{"compound": "TiTa₃Zr₂N₆", "space_group": "#155", "method": "PET-OMat-S (machine-learned potential)", "elastic stiffness constant C44 [GPa]": 119.9, "Poisson's ratio (Voigt–Reuss–Hill average)": 0.279, "longitudinal acoustic velocity (polycrystalline average) [km s⁻¹]": 6.742, "v_t (polycrystal) [km s⁻¹]": 3.734, "Debye temperature from elastic constants [K]": 557.2}
{"compound": "Ta2SiGe3", "space_group": "P3m1", "method": "MS2", "density of states N(E) averaged over approximately E_F ± 0.2 eV [states/eV per atom]": 0.741}
{"compound": "BeTe(110) grown on InGaP₂(112) [zincblende (110)]", "method": "r²SCAN+rVV10", "work of separation [J/m^2]": 1.52, "distance between the closest film and substrate atoms [Å]": 2.13, "interfacial dipole [eV]": -0.01}
{"compound": "(010)-oriented Ti₃Tc surface", "space_group": "#71", "method": "r²SCAN", "surface energy per unit area [J/m^2]": 2.27}
{"compound": "RbSmO₂", "space_group": "#166", "system": "Sm interstitial, in the growth environment that most promotes this defect", "method": "r²SCAN with HSE06 band edges", "remark": "further charges may be stable", "formation energy at the VBM for charge state +3 [eV]": -3.87, "formation energy at the VBM for charge state +2 [eV]": 0.06, "formation energy at the VBM for charge state +1 [eV]": 4.31}
{"compound": "NH4Sb(PO4)F·H2O", "space_group": "P-1", "method": "r²SCAN+rVV10", "density of states effective mass of holes [m_e]": 3.5, "effective DOS N_v (T = 300 K) [per cm³]": 1.6e+20, "energy offset between the first and second valence bands [eV]": 0.00}
{"compound": "RbAgPb₂Br₆", "space_group": "#146", "method": "r²SCAN+rVV10", "energy above the hull (EAH) [meV per atom]": 76, "cohesive energy (E_coh) [eV atom⁻¹]": 2.98, "density [g/cc]": 5.15, "energy of formation including the spin-orbit interaction [eV atom⁻¹]": -1.013}
{"compound": "LaLuAl₂O₆", "space_group": "#123", "system": "at 6 GPa", "method": "r²SCAN", "calculated band-gap energy [eV]": 3.77}
{"compound": "C₂₂H₂₂N₂O₆", "space_group": "#2", "method": "HSE", "calculated smallest direct gap [eV]": 4.95, "bandgap calculated with spin–orbit coupling (SOC) [eV]": 4.79}
{"compound": "Cu2InAlSe3S", "space_group": "P1", "method": "r²SCAN", "remark": "signs depend on the cell's orientation", "piezoelectric coefficient d11 [pC/N]": 0.3, "piezoelectric coefficient d12 [pC/N]": 0.6, "piezoelectric coefficient d13 [pC/N]": -0.2, "piezoelectric coefficient d14 [pC/N]": 2.8, "piezoelectric coefficient d15 [pC/N]": -0.4, "piezoelectric coefficient d16 [pC/N]": 0.4}
{"compound": "HfTiIr₄Zn₂", "space_group": "#123", "method": "r²SCAN", "volume per atom [A^3/atom]": 14.7}
{"compound": "SrAu₂S₂", "space_group": "#141", "system": "Au interstitial", "method": "HSE", "donor level (0/+) above E_v [eV]": 1.76, "donor level (0/+) below E_c [eV]": 0.67, "acceptor level (−/0) above E_v [eV]": 2.08, "acceptor level (−/0) below E_c [eV]": 0.34, "double acceptor level (2−/−) above E_v [eV]": 2.30, "double acceptor level (2−/−) below E_c [eV]": 0.13}
{"compound": "Ag4Sn2Se3STe2", "space_group": "P1", "method": "r²SCAN", "remark": "without LO-TO splitting", "maximum zone-center phonon frequency (no LO-TO splitting) [1/cm]": 336}
{"compound": "Li₃NpV₂Se₆", "space_group": "#2", "method": "r²SCAN", "depth of the opposite-spin VBM below the overall VBM [eV]": 0.75, "energy separation between the spin-up and spin-down conduction band minima [eV]": 0.99}
{"compound": "Ta₅Fe", "space_group": "#123", "system": "-1.2% (100) biaxial strain", "method": "r²SCAN+rVV10", "volume per atom [A^3/atom]": 16.5}
{"compound": "Cu₂AlGaTe₄", "space_group": "#82", "method": "r²SCAN", "softest optical mode frequency at q = 0 (negative if unstable) [1/cm]": 60.60}
{"compound": "ScTiCu₄SiAl", "space_group": "#123", "method": "GGA-PBEsol", "ΔE_f [eV atom⁻¹]": -0.35}
{"compound": "Ti₂CuSb₃", "space_group": "#115", "method": "r²SCAN", "first-neighbor distance r(Cu–Sb) [Å]": 2.67, "first-neighbor distance r(Ti–Sb) [Å]": 2.83}
{"compound": "triclinic CoV₂O₆", "method": "r²SCAN+U", "first-neighbor distance r(V–O) [Å]": 1.61, "first-neighbor distance r(Co–O) [Å]": 1.99}
{"compound": "Ag(111)/Li₃P(101̄0) interface", "method": "r²SCAN+rVV10 with HSE06 band edges", "remark": "this method failed a lab check: a barrier's change between two metals on one substrate", "electron barrier height [eV]": 0.131, "hole barrier height [eV]": 1.15}
{"compound": "Ce₁₂Re₅C₁₅", "space_group": "#189", "method": "r²SCAN", "average net Bader charge per Ce atom [e]": 1.62, "average net Bader charge per Re atom [e]": 0.27, "average net Bader charge per C atom [e]": -1.39}
{"compound": "BaNiRhP₂", "space_group": "#119", "method": "r²SCAN", "bare plasma frequency ω_pl [eV]": 4.52, "Fermi velocity v_F (rms) [×10⁵ m/s]": 4.46, "figure of merit ρ_0λ [×10⁻¹⁶ Ω m²]": 11.8, "minimum plasma energy ħω_p [eV]": 3.07, "Drude plasma energy (maximum over directions) [eV]": 5.09, "best-axis ρλ [×10⁻¹⁶ Ω m²]": 9.11}
{"compound": "Ba₂PbAsP", "space_group": "#11", "method": "r²SCAN+rVV10", "centroid of the occupied As 4s PDOS (E_VBM = 0) [eV]": -9.75, "As 4p PDOS per atom integrated over occupied states": 4.4, "centroid of the occupied As 4p PDOS (E_VBM = 0) [eV]": -1.58, "P 3p PDOS per atom integrated over occupied states": 4.6, "centroid of the occupied P 3p PDOS (E_VBM = 0) [eV]": -1.70}
{"compound": "CaMn₂PN", "space_group": "#63", "system": "T = 600 K", "method": "r²SCAN", "intragrain lattice thermal conductivity along a for a grain size of 100 nm [W m⁻¹ K⁻¹]": 4.0, "phonon thermal conductivity in the b direction inside one 100 nm grain [W m⁻¹ K⁻¹]": 3.5, "single-grain lattice thermal conductivity κ_l (c axis, 100 nm grain) [W m⁻¹ K⁻¹]": 4.8}